## galena (PbS) in Fm-3m
DFT-PBEsol results
mean coefficient of linear thermal expansion at T = 300 K: 18.51 10⁻⁶/K
Grüneisen parameter at 300 K: 2.142
C_p(300 K): 50.02 J/(mol K)
entropy S at T = 298.15 K: 88.54 J/(mol K)
expt.: linear thermal expansion coefficient = 19 10⁻⁶/K (galena, 300 K), Grüneisen parameter = 1.94 (derived from expansion, compressibility and heat capacity), heat capacity = 49.6 J/(mol K) (galena, 273 K), standard entropy = 91.3 J/(mol K) (cubic, 298 K)